Computed values

Calculations on orthorhombic Bi1 I1 Li2 O2 (Pmm2, #25) with r²SCAN+rVV10 yield a volume of the unit cell (Z = 1) of 113.0 Å³.
Calculations on orthorhombic Ge2 I1 N1 (Pmn2₁, #31) with DFT-LDA yield a unit cell volume (Z = 2) of 161.4 Å³.
With PET-OMat-S (machine-learned potential), we obtain for tetragonal perovskite SrHfO₃ a unit cell volume of 277.9 Å³ and a number of atoms in the cell of 20.
Calculations on tetragonal barium titanium niobium oxide Ba₂TiNbO₆ (P4/mmm, #123) with DFT (PBE) yield a volume of the conventional unit cell (10 atoms) of 136.3 Å³.
With HSE06 hybrid DFT, we obtain for tetragonal ZrOS a unit cell volume of 81.37 Å³ and a number of atoms in the cell of 6.
With MACE-MPA-0+D3(BJ) (machine-learned potential), we obtain for trigonal O6 Ru1 Sr1 Te1 (P3̄1c, #163) a cell volume of 260.4 Å³, a number of atoms in the cell of 18 and a volume per atom of 14.47 Å³.
With HSE06 hybrid DFT, we obtain for SbVO4 (I41/a) a unit-cell volume (24 atoms) of 288.1 Å³.
Calculations on monoclinic B2 Li4 O5 (C2/c, #15) with r²SCAN+rVV10 yield a unit-cell volume (44 atoms) of 382.4 Å³.
With rVV10, we obtain for TiFeTe4 (P2/m) a cell volume V (6 atoms) of 158.5 Å³ and a volume per atom of 26.42 Å³.
Calculations on tetragonal zirconium osmium silicide ZrOs₂Si₂ (P4/nmm, #129) with r2SCAN meta-GGA yield a unit cell volume of 159.1 Å³ and a number of formula units Z of 2.
With DFT (PBEsol), we obtain for monoclinic La4 N2 O3 (C2/m, #12) a conventional cell volume of 338.1 Å³ and a number of atoms in the cell of 18.
With HSE06 hybrid DFT, we obtain for BeB2C2 (Pnnm) a unit cell volume of 74.36 Å³ and a number of atoms in the cell of 10.
With PET-MAD-S 1.6 (machine-learned potential), we obtain for trigonal Ga1 In2 P1 Sb2 (P3m1, #156) a unit cell volume (Z = 1) of 178.5 Å³.
With N12, we obtain for tetragonal Sc₆Co₃NiZn₂ intermetallic (I4mm, #107) a volume of the unit cell (24 atoms) of 381.8 Å³.
With r2SCAN meta-GGA, we obtain for hexagonal vanadium ruthenium nitride V₂RuN (P6₃/mmc, #194) a unit cell volume of 88.96 Å³, a number of atoms in the cell of 8 and a volume per atom of 11.12 Å³.
Calculations on AlCrO3 (P321) with r²SCAN+U yield a volume of the conventional unit cell of 363.2 Å³ and a number of formula units Z of 8.
With MACE-MPA-0 (machine-learned potential), we obtain for hexagonal C1 Ge5 (P6̄2m, #189) a conventional cell volume (Z = 2) of 230.7 Å³.
With r²SCAN+D3(BJ), we obtain for trigonal titanium zirconium selenide Ti₄ZrSe₁₀ (P3̄m1, #164) a unit-cell volume of 338.0 Å³, a number of formula units Z of 1 and a volume per atom of 22.54 Å³.
Calculations on CsGeTaS5 (P-1) with PET-MAD-S 1.6 (machine-learned potential) yield a volume of the unit cell (16 atoms) of 437.9 Å³.
Calculations on monoclinic Br3 Cs2 I2 In3 (C2/m, #12) with DFT (PBEsol) yield a volume of the unit cell (Z = 2) of 834.2 Å³.
Calculations on tetragonal Al1 As3 B2 (I4̄m2, #119) with r2SCAN meta-GGA yield a conventional cell volume (Z = 2) of 198.6 Å³ and a volume per atom of 16.55 Å³.
Calculations on monoclinic Ba1 S3 Sb1 (P2₁/c, #14) with r²SCAN+rVV10 yield a conventional cell volume of 551.2 Å³ and a number of formula units Z of 4.
Calculations on monoclinic tin mercury selenide Sn₅HgSe₆ (C2/m, #12) with PET-OMat-S (machine-learned potential) yield a unit cell volume (24 atoms) of 656.2 Å³.
With DFT (PBE), we obtain for trigonal Hg3 S2 Se1 (P3m1, #156) a volume of the unit cell of 169.6 Å³ and a number of formula units Z of 1.